First-principles data

| Formula | Method | Remark | Harmonic Allen-Feldman heat conductivity at 300 K [W m⁻¹ K⁻¹] | 300 K thermal diffusivity [mm²/s] |
|---|---|---|---|---|
| a-Si₀.₇₇Mg₀.₂₃O₁.₀₃₈N₀.₄₈₈ | r²SCAN+rVV10 | a learned potential made the glass; this method failed its lab check; its conductivities tend to be low | 1.09 | 0.524 |
| amorphous Sb25Ag5Se50Te20 | r²SCAN+rVV10 | a learned potential made the glass; this method failed its lab check; its conductivities tend to be low | 0.163 | 0.124 |
| amorphous 45.6In₂O₃–40HfO₂–14.4Al₂O₃ (mol%) | r²SCAN+rVV10 | a learned potential made the glass; this method failed its lab check; its conductivities tend to be low | 0.755 | 0.309 |
| a-Ge₂₅In₂₀As₆Se₄₉ | r²SCAN+rVV10 | a learned potential made the glass; this method failed its lab check; its conductivities tend to be low | 0.208 | 0.141 |